Calculated properties

NiMo5Ta6 [Immm, orthorhombic]; r²SCAN; E above hull 35 meV/atom; cohesive energy Ec 6.89 eV/atom; electronic density of states at the Fermi level N(EF) 0.54 per eV per atom; γ_bare 15.4 mJ/(mol K²); D_calc 13.79 g/cm3; spin-orbit-corrected formation energy per atom -0.184 eV/atom
ScGeTe4 [Cmc2_1, orthorhombic]; r²SCAN+rVV10; E above hull 52 meV/atom; cohesive energy Ec 3.62 eV/atom; electronic density of states at the Fermi level N(EF) 0.29 per eV per atom; γ_bare 4.08 mJ/(mol K²); D_calc 5.85 g/cm3; spin-orbit-corrected formation energy per atom -0.572 eV/atom
ZnNi2Y3 [P4/mmm, tetragonal]; r²SCAN; E above hull 42 meV/atom; cohesive energy Ec 4.19 eV/atom; electronic density of states at the Fermi level N(EF) 0.69 per eV per atom; γ_bare 9.78 mJ/(mol K²); D_calc 6.15 g/cm3
NiHf3P2 [Pnma, orthorhombic]; r²SCAN; E above hull 43 meV/atom; cohesive energy Ec 6.21 eV/atom; electronic density of states at the Fermi level N(EF) 0.44 per eV per atom; γ_bare 6.18 mJ/(mol K²); D_calc 11.24 g/cm3; spin-orbit-corrected formation energy per atom -1.129 eV/atom
Pd8Sc2P [Immm, orthorhombic]; r²SCAN; E above hull 84 meV/atom; cohesive energy Ec 4.76 eV/atom; electronic density of states at the Fermi level N(EF) 0.35 per eV per atom; γ_bare 9.0 mJ/(mol K²); D_calc 9.35 g/cm3
ZnRh3CaSi [P-6m2, hexagonal]; r²SCAN; E above hull 51 meV/atom; cohesive energy Ec 4.78 eV/atom; electronic density of states at the Fermi level N(EF) 0.44 per eV per atom; γ_bare 6.18 mJ/(mol K²); D_calc 7.40 g/cm3
Zr2VAu [P4/mmm]; r²SCAN; E above hull 41 meV/atom; cohesive energy Ec 5.17 eV/atom; electronic density of states at the Fermi level N(EF) 0.77 per eV per atom; γ_bare 7.28 mJ/(mol K²); D_calc 9.22 g/cm3; spin-orbit-corrected formation energy per atom -0.319 eV/atom
RhNiY [Imma, orthorhombic]; r²SCAN; E above hull 22 meV/atom; cohesive energy Ec 5.34 eV/atom; electronic density of states at the Fermi level N(EF) 0.92 per eV per atom; γ_bare 6.54 mJ/(mol K²); D_calc 8.51 g/cm3
ZnAuBa [C2/m, monoclinic]; r²SCAN; E above hull 43 meV/atom; cohesive energy Ec 2.86 eV/atom; electronic density of states at the Fermi level N(EF) 0.58 per eV per atom; γ_bare 4.14 mJ/(mol K²); D_calc 8.07 g/cm3; spin-orbit-corrected formation energy per atom -0.555 eV/atom
Co2HfP2 [I4/mmm, tetragonal]; r²SCAN; E above hull 61 meV/atom; cohesive energy Ec 5.35 eV/atom; electronic density of states at the Fermi level N(EF) 0.18 per eV per atom; γ_bare 2.15 mJ/(mol K²); D_calc 9.55 g/cm3; spin-orbit-corrected formation energy per atom -0.834 eV/atom
IrY2Se [R-3m, rhombohedral]; r²SCAN; E above hull 85 meV/atom; cohesive energy Ec 5.87 eV/atom; electronic density of states at the Fermi level N(EF) 0.58 per eV per atom; γ_bare 5.52 mJ/(mol K²); D_calc 7.75 g/cm3; spin-orbit-corrected formation energy per atom -1.365 eV/atom
Sn4Ni5Sr2 [C2/m, monoclinic]; r²SCAN; E above hull 48 meV/atom; cohesive energy Ec 3.97 eV/atom; electronic density of states at the Fermi level N(EF) 0.46 per eV per atom; γ_bare 12.0 mJ/(mol K²); D_calc 6.88 g/cm3; spin-orbit-corrected formation energy per atom -0.339 eV/atom
CoWP [Pnma, orthorhombic]; r²SCAN; E above hull 7 meV/atom; cohesive energy Ec 5.73 eV/atom; electronic density of states at the Fermi level N(EF) 0.37 per eV per atom; γ_bare 2.64 mJ/(mol K²); D_calc 12.68 g/cm3; spin-orbit-corrected formation energy per atom -0.350 eV/atom
GaNiMo [Imma, orthorhombic]; r²SCAN; E above hull 45 meV/atom; cohesive energy Ec 4.62 eV/atom; electronic density of states at the Fermi level N(EF) 0.55 per eV per atom; γ_bare 3.87 mJ/(mol K²); D_calc 9.59 g/cm3
Al3Co4Fe [P4/mmm, tetragonal]; r²SCAN; E above hull 21 meV/atom; cohesive energy Ec 4.74 eV/atom; electronic density of states at the Fermi level N(EF) 0.23 per eV per atom; γ_bare 4.32 mJ/(mol K²); D_calc 6.79 g/cm3
LaCoGe3 [I4mm]; r²SCAN; E above hull 0.0 meV/atom; cohesive energy Ec 4.63 eV/atom; electronic density of states at the Fermi level N(EF) 0.35 per eV per atom; γ_bare 4.15 mJ/(mol K²); D_calc 7.43 g/cm3; vs experiment: Sommerfeld coefficient = 4.4 mJ/(mol K²)
BiGaBa2Sb [Pmmn, orthorhombic]; r²SCAN+rVV10; E above hull 66 meV/atom; cohesive energy Ec 3.49 eV/atom; electronic density of states at the Fermi level N(EF) 0.43 per eV per atom; γ_bare 5.05 mJ/(mol K²); D_calc 5.93 g/cm3; spin-orbit-corrected formation energy per atom -0.932 eV/atom
RuFe2Mn [F-43m, cubic]; r²SCAN; E above hull 120 meV/atom; cohesive energy Ec 4.65 eV/atom; electronic density of states at the Fermi level N(EF) 0.71 per eV per atom; γ_bare 6.72 mJ/(mol K²); D_calc 8.65 g/cm3
InBa2O [Cmcm, orthorhombic]; r²SCAN+rVV10; E above hull 96 meV/atom; cohesive energy Ec 4.10 eV/atom; electronic density of states at the Fermi level N(EF) 0.31 per eV per atom; γ_bare 2.92 mJ/(mol K²); D_calc 5.86 g/cm3
AlMn2MgGe2 [P4mm, tetragonal]; r²SCAN; E above hull 59 meV/atom; cohesive energy Ec 3.45 eV/atom; electronic density of states at the Fermi level N(EF) 0.36 per eV per atom; γ_bare 5.10 mJ/(mol K²); D_calc 5.09 g/cm3
Y3SbSe2 [Immm, orthorhombic]; r²SCAN+rVV10; E above hull 7 meV/atom; cohesive energy Ec 5.37 eV/atom; electronic density of states at the Fermi level N(EF) 0.42 per eV per atom; γ_bare 6.00 mJ/(mol K²); D_calc 5.90 g/cm3; spin-orbit-corrected formation energy per atom -1.830 eV/atom
In2PtSr [Cmcm, orthorhombic]; r²SCAN; E above hull 0.0 meV/atom; cohesive energy Ec 3.87 eV/atom; electronic density of states at the Fermi level N(EF) 0.41 per eV per atom; γ_bare 3.88 mJ/(mol K²); D_calc 8.66 g/cm3; spin-orbit-corrected formation energy per atom -0.787 eV/atom
AuCo3Zr8 [C222, orthorhombic]; r²SCAN; E above hull 74 meV/atom; cohesive energy Ec 5.47 eV/atom; electronic density of states at the Fermi level N(EF) 1.13 per eV per atom; γ_bare 32.0 mJ/(mol K²); D_calc 7.95 g/cm3; spin-orbit-corrected formation energy per atom -0.223 eV/atom
CuAu8Zn2 [C2/m]; r²SCAN; E above hull 21 meV/atom; cohesive energy Ec 3.21 eV/atom; electronic density of states at the Fermi level N(EF) 0.26 per eV per atom; γ_bare 6.7 mJ/(mol K²); D_calc 16.29 g/cm3; spin-orbit-corrected formation energy per atom -0.106 eV/atom